Calculated properties

crystal, symmetry, functional, result
α-V2O5, -, r²SCAN+U, volume of the unit cell 178.8 Å³; number of formula units Z 2
tetragonal Cd4Pd2Ni, "I4/mmm, No. 139", DFT (r2SCAN), volume of the unit cell 238.4 Å³; number of formula units Z 2
orthorhombic CrLaO3, "Imma, No. 74", r²SCAN+U, volume of the unit cell (20 atoms) 235.2 Å³
tetragonal Ni6Hf3Si8, "P4/mmm, No. 123", DFT (r2SCAN), volume of the unit cell 231.9 Å³; number of formula units Z 1; volume per atom 13.64 Å³
cubic Mo2WNb, "Fm-3m, No. 225", optB86b-vdW, volume of the unit cell (16 atoms) 258.1 Å³; volume per atom 16.13 Å³
orthorhombic GaCo2YCa, "Imm2, No. 44", DFT-LDA, volume of the unit cell 172.0 Å³; number of formula units Z 2
benitoite-type CaKP3O9, -, DFT (r2SCAN), volume of the unit cell (Z = 2) 419.2 Å³
rhombohedral Sn2Ag3Te5, "R-3m, No. 166", r²SCAN+rVV10, volume of the unit cell (hexagonal axes) 798.9 Å³; number of formula units Z 3; volume per atom 26.63 Å³